Calculated properties

Ru2NbSn (space group I4/mmm, no. 139) | r2SCAN meta-GGA | Ru spin moment magnitude (with SOC) 0.55 μ_B
Hg2NbCl5 (space group I4mm) | r²SCAN+rVV10 | Nb spin moment magnitude (with SOC) 0.25 μ_B